First-principles data

## TiSiN2O (Cc)
PBEsol results
lowest optical phonon at the zone centre (negative if imaginary): 141.2 cm⁻¹
mean electronic relative permittivity: 4.826
mean linear thermal expansion coefficient at 300 K: -2.067 10⁻⁶/K
mean Grüneisen parameter at 300 K: -0.355
heat capacity at constant pressure at 300 K: 79.60 J/(mol K)
entropy at 298.15 K: 70.90 J/(mol K)

## tetragonal PdNi₂Ga (P4/mmm)
PBEsol+DMFT results
electronic heat capacity coefficient γ: 25.736 mJ/(mol K²)

## orthorhombic CoBe₂ (Cmcm)
r2SCAN results
energy above hull: 2 meV/atom
cohesive energy: 4.33 eV/atom
states at Fermi level: 0.30 per eV per atom
unenhanced Sommerfeld coefficient: 2.13 mJ/(mol K²)
density: 5.16 g/cm³

## orthorhombic LaTh₃S₄ (Cmmm)
r2SCAN results
energy above hull: 12 meV/atom
cohesive energy: 6.32 eV/atom
states at Fermi level: 0.53 per eV per atom
unenhanced Sommerfeld coefficient: 10.00 mJ/(mol K²)
density: 8.38 g/cm³
formation energy with spin-orbit coupling: -2.116 eV/atom